Computed values

## orthorhombic CoSbS3 in Pnma, #62, point defect V_Co, in the growth that favours it most
r2SCAN with HSE06 band edges results
remark: further charges may be stable
formation energy with Fermi level in mid gap: 1.54 eV

## monoclinic TiSnTe6 in C2/m, #12
r2SCAN+rVV10 results
distance to the next valence band: 0.07 eV

## tetragonal Y2NiPt4Ga3 in P-4m2, #115
r2SCAN meta-GGA results
electrons per atom (filled shells, Ga 4s): 1.2
band centre from the Fermi level (filled shells, Ga 4s): -7.26 eV
electrons per atom (filled shells, Ga 4p): 2.3
band centre from the Fermi level (filled shells, Ga 4p): -3.70 eV

## monoclinic Pt4CuGa in C2/m, #12
r2SCAN meta-GGA results
reflectance (450 nm): 55 %
reflectance (550 nm): 61 %
reflectance (633 nm): 66 %
reflectance (650 nm): 66 %

## rhombohedral ZnPdF6 in R-3, #148, point defect Pd_Zn
HSE06 hybrid DFT results
remark: further charges may be stable
transition level above valence band (+2/+1): 0.50 eV
transition level below conduction band (+2/+1): 3.37 eV
transition level above valence band (+1/0): 1.72 eV
transition level below conduction band (+1/0): 2.14 eV

## tetragonal Ba7SrTi8O24 in I4mm, #107
r2SCAN meta-GGA results
largest electrons' part of the Pockels coefficient: 2.07 pm/V

## AgPt2S4 in P2/m
HSE06 + SOC results
undoped Seebeck coefficient (best conducting, 600 K): -213 μV/K
undoped Seebeck coefficient (best conducting, 900 K): -453 μV/K
undoped Seebeck coefficient (second, 600 K): -330 μV/K
undoped Seebeck coefficient (second, 900 K): -537 μV/K
undoped Seebeck coefficient (third, 600 K): -710 μV/K
undoped Seebeck coefficient (third, 900 K): -11 μV/K

## 2H-molybdenum disulfide in P6_3/mmc, #194, point defect Hf_Mo
r2SCAN+rVV10 with HSE06 band edges results
unpaired electrons (charge 0): 0.00
unpaired electrons (charge -1): 1
unpaired electrons (charge -2): 0.00

## gallium arsenide, Si_Ga–H_i center
r2SCAN meta-GGA results
metastable transition level above valence band (+2/+1): 0.41 eV

## wurtz-kesterite Li2ZnSnSe4, point defect Sn_Zn
r2SCAN with HSE06 band edges results
transition level above valence band (-1/-2): 2.53 eV
transition level below conduction band (-1/-2): 0.05 eV

## monoclinic Mg3PtO2(BO3)2 in C2/m, #12, electron carriers
HSE06 + SOC results
remark: The electrons are so heavy that they may hop rather than move in bands, which the calculation assumes
highest power factor over relaxation time (300 K): 14 ×10¹⁰ W/(m K² s)
highest power factor over relaxation time (600 K): 18 ×10¹⁰ W/(m K² s)
highest power factor over relaxation time (900 K): 19 ×10¹⁰ W/(m K² s)

## trigonal AlSiO3 in P-31m, #162
LAK results
formation energy: -2.78 eV per atom

## BaTeS3 in Pnma
r2SCAN+rVV10 results
mean electron effective mass: 0.95 electron masses

## La3MgAl8 in R3m
r2SCAN meta-GGA results
states at the Fermi level per eV per atom of its element (La 5d): 1.06
states at the Fermi level per eV per atom of its element (La 4f): 0.12
states at the Fermi level per eV per atom of its element (Al 3p): 0.42

## spiroffite-type Co2Te3O8, (110)-oriented surface
r2SCAN meta-GGA results
surface energy: 0.41 J/m²

## TaCr in P63/mmc
r2SCAN meta-GGA results
magnetisation: 0.005 T
spin polarisation at Fermi level: 0.0 %

## trigonal NaScSe2 in P-3m1, #164
DFT (PBEsol) results
theoretical smallest direct gap: 1.784 eV

## orthorhombic LaInO3 in Pnma, Re substituting for In, 1 in 8
HLE17 results
remark: doubtful: differences from other cells or methods may come from unequal k-meshes, smearings or other settings
largest spin moment on one atom: 1.855 μB

## orthorhombic CaIn2SnBi2 in Pmc2_1, #26
r2SCAN+rVV10 results
unscreened plasma energy of free electrons: 3.39 eV
least unscreened plasma energy over polarisations: 2.59 eV
lowest plasmon: 11.37 eV
plasmonic quality −ε1/ε2 at 633 nm: 0.37
sunlight absorbed by an opaque piece: 32 %
daylight through a 10 nm film: 16 %

## SrAlCmO4 in I4mm
r2SCAN meta-GGA results
mean Bader basin volume (Sr): 15.0 Å³
mean Bader basin volume (Al): 3.1 Å³
mean Bader basin volume (Cm): 16.8 Å³
mean Bader basin volume (O): 12.7 Å³

## CsTl in Fddd, (001) surface, ending in Cs over Cs and 2 Tl, from the bulk band edges
HSE06 hybrid DFT results
surface ionization energy: 1.95 eV

## monoclinic RbRuF5 in C2/c, #15
r2SCAN meta-GGA results
distance to the next valence band of its spin: 0.71 eV

## alpha-LiMgP
r2SCAN+rVV10 results
shear modulus: 47 GPa
Young's modulus: 111 GPa

## hexagonal Li2Sr2PBi in P-6m2, #187
PET-OMat-S (machine-learned potential) results
lowest optical phonon at the zone centre (negative if imaginary): 66.64 cm⁻¹